Computed values

PBEsol+DMFT predicts that B2 NiHf (space group Pm-3m) has a Sommerfeld coefficient γ of 4.486 mJ/(mol K²). PBEsol+DMFT gives CuTi3 (space group Immm, No. 71) a Sommerfeld coefficient γ of 18.912 mJ/(mol K²). GGA-PBEsol gives CaNaP (space group P-62m, No. 189) a 298.15 K entropy of 91.32 J/(mol K). r²SCAN predicts that Au2ScZn (space group Fm-3m, No. 225) has an energy above the convex hull of 30 meV/atom, a crystal binding energy relative to isolated atoms of 3.73 eV atom⁻¹, an electronic density of states at the Fermi level N(EF) of 0.45 per eV per atom, an unrenormalised electronic heat capacity coefficient of 4.28 mJ/(mol K²), a density of 12.05 g/cm^3 and a formation energy with SOC of -0.658 eV atom⁻¹. r²SCAN+rVV10, harmonic predicts that BeHgS2 (space group I-42d, No. 122) has a r2SCAN ratio of the top to the bottom of the first phonon gap (1 if gapless) of 1.41, a DFT-r2SCAN zero point energy of 50.0 meV/atom and a r2SCAN phonon entropy Sph(298 K) of 114.4 J/(mol K). first-order quasi-harmonic phonons in HSE06 (with r²SCAN's k-mesh correction) predicts that Hf2N2O19Sc4Si6 (space group C2/m, No. 12) has an orientationally averaged CLTE at room temperature calculated with HSE06 of 2.4 ×10⁻⁶ K⁻¹, an average linear CTE (300–1000 K, HSE06) of 3.7 ×10⁻⁶ K⁻¹, a mode-averaged Gruneisen parameter ⟨γ⟩ from HSE06 at room temperature of 0.54, a HSE06 thermal pressure coefficient at room temperature of 1.26 MPa/K, a Reuss bulk modulus BR at room temperature (HSE06) of 175.6 GPa and a constant-pressure heat capacity Cp at room temperature (HSE06) of 548 J/(mol K). r²SCAN predicts that Fe9Si2Zn (space group I4/mmm, No. 139) has an energy above the convex hull of 36 meV/atom, a crystal binding energy relative to isolated atoms of 4.52 eV atom⁻¹, an electronic density of states at the Fermi level N(EF) of 0.58 per eV per atom, an unrenormalised electronic heat capacity coefficient of 16.6 mJ/(mol K²) and a density of 7.48 g/cm^3. r²SCAN predicts that yttrium oxytelluride (Y2O2Te) (space group I4/mmm, No. 139) has a lowest zone-center optical phonon frequency (negative if imaginary) of 66.41 cm^-1, a coefficient of linear expansion at room temperature averaged over the three principal axes of 13.43 ×10⁻⁶ K⁻¹, a basal-plane linear expansion coefficient α⊥ at room temperature of 12.24 ×10⁻⁶ K⁻¹, a linear thermal expansion coefficient parallel to the c axis at room temperature of 15.79 ×10⁻⁶ K⁻¹, a Grüneisen γ(300 K) of 1.850 and a CP(T = 300 K) of 108.80 J/(mol K). PET-OMat, harmonic, at constant volume, on a structure that the potential relaxed and DFT didn't gives FeO6Sc2Y (space group Pna21, No. 33) a constant-volume heat capacity CV at 298 K (MLIP, harmonic approximation) of 196 J/(mol K). GGA-PBEsol predicts that AgCaP (space group P63/mmc, No. 194) has a 298.15 K entropy of 105.36 J/(mol K). r²SCAN+U predicts that F6HfMn (space group R-3, No. 148) has a vibrational contribution to the entropy at 50 K of 26.4 J/(mol K), a vibrational contribution to the entropy at 100 K of 76.8 J/(mol K), a vibrational contribution to the entropy at 200 K of 163.2 J/(mol K), a vibrational contribution to the entropy at 298 K of 227.2 J/(mol K), a vibrational contribution to the entropy at 600 K of 354.4 J/(mol K) and a vibrational contribution to the entropy at 1000 K of 453.6 J/(mol K). r²SCAN predicts that As2Co2Nd (space group I4/mmm, No. 139) has an energy above the convex hull of 65 meV/atom, an electronic density of states at the Fermi level N(EF) of 0.38 per eV per atom, an unrenormalised electronic heat capacity coefficient of 4.55 mJ/(mol K²), a density of 8.29 g/cm^3 and a net non-4f magnetic moment of 1.86 μB per formula unit. r²SCAN+rVV10, quasi-harmonic to first order, at constant pressure, with the electrons' part, if any gives MgB4 (space group Pnma) a constant-pressure heat capacity Cp at room temperature computed with the r2SCAN functional of 70.0 J/(mol K). Measurements on it find a heat capacity of 70.17 J/(mol K) (298 K). r²SCAN gives GaLa4OZn (space group Cmcm, No. 63) an energy above the convex hull of 73 meV/atom, a crystal binding energy relative to isolated atoms of 4.38 eV atom⁻¹, an electronic density of states at the Fermi level N(EF) of 0.73 per eV per atom, an unrenormalised electronic heat capacity coefficient of 12.11 mJ/(mol K²) and a density of 6.17 g/cm^3. r²SCAN+rVV10 predicts that InSe3Y (space group R3m, No. 160) has a vibrational contribution to the entropy at 50 K of 29.0 J/(mol K), a vibrational contribution to the entropy at 100 K of 77.0 J/(mol K), a vibrational contribution to the entropy at 200 K of 148.5 J/(mol K), a vibrational contribution to the entropy at 298 K of 195.0 J/(mol K), a vibrational contribution to the entropy at 600 K of 280.0 J/(mol K) and a vibrational contribution to the entropy at 1000 K of 343.5 J/(mol K). r²SCAN predicts that Y4MgRu3 (space group P4/mmm) has an energy above the convex hull of 43 meV/atom, a crystal binding energy relative to isolated atoms of 4.90 eV atom⁻¹, an electronic density of states at the Fermi level N(EF) of 0.52 per eV per atom, an unrenormalised electronic heat capacity coefficient of 9.76 mJ/(mol K²) and a density of 6.75 g/cm^3. PBEsol+DMFT gives Nb (space group Fddd) (at 9 GPa) a Sommerfeld coefficient γ of 2.703 mJ/(mol K²). Experimentally, Nb (bcc, Im-3m) at ambient pressure has a Sommerfeld coefficient of 7.8 mJ/(mol K²). r²SCAN gives IrMg2Sc3 (space group Cmmm, No. 65) an energy above the convex hull of 29 meV/atom, a crystal binding energy relative to isolated atoms of 4.21 eV atom⁻¹, an electronic density of states at the Fermi level N(EF) of 0.59 per eV per atom, an unrenormalised electronic heat capacity coefficient of 8.34 mJ/(mol K²), a density of 5.05 g/cm^3 and a formation energy with SOC of -0.439 eV atom⁻¹. r²SCAN+rVV10 predicts that Bi2In3Sn (space group C2/c, No. 15) has an energy above the convex hull of 109 meV/atom, a crystal binding energy relative to isolated atoms of 2.67 eV atom⁻¹, an electronic density of states at the Fermi level N(EF) of 0.47 per eV per atom, an unrenormalised electronic heat capacity coefficient of 6.66 mJ/(mol K²), a density of 8.40 g/cm^3 and a formation energy with SOC of 0.082 eV atom⁻¹. r²SCAN, harmonic gives yttrium pyrogermanate (Y2Ge2O7) (space group P43212, No. 96) a r2SCAN ratio of the top to the bottom of the first phonon gap (1 if gapless) of 1.22, a DFT-r2SCAN zero point energy of 70.4 meV/atom and a r2SCAN phonon entropy Sph(298 K) of 211 J/(mol K). r²SCAN gives ruthenium monoboride (RuB) (space group P63/mmc, No. 194) a 298.15 K entropy of 34.90 J/(mol K). r²SCAN+rVV10 predicts that glassy antimony-tellurium (14 at.% Sb and 86 at.% Te) (remark: a learned potential made the glass) has a vibrational contribution to the entropy at room temperature of 6.25 k_B per atom and a ZPE of 15.8 meV/atom. r²SCAN predicts that GeMn6Si (space group Amm2, No. 38) has an energy above the convex hull of 62 meV/atom, a crystal binding energy relative to isolated atoms of 3.65 eV atom⁻¹, an electronic density of states at the Fermi level N(EF) of 0.50 per eV per atom, an unrenormalised electronic heat capacity coefficient of 9.44 mJ/(mol K²) and a density of 6.81 g/cm^3. r²SCAN predicts that AlCu2Se4Zn (space group I-42m, No. 121) has an energy above the convex hull of 13 meV/atom, a crystal binding energy relative to isolated atoms of 3.50 eV atom⁻¹, an electronic density of states at the Fermi level N(EF) of 0.66 per eV per atom, an unrenormalised electronic heat capacity coefficient of 12.56 mJ/(mol K²) and a density of 5.15 g/cm^3.